DFT results

Crystal & Symmetry & Theory & Unit cell volume [Å³] & Number of formula units Z \\
\hline
TaNi₂Al₅ & I4/mmm & HISS & 218.2 & 2 \\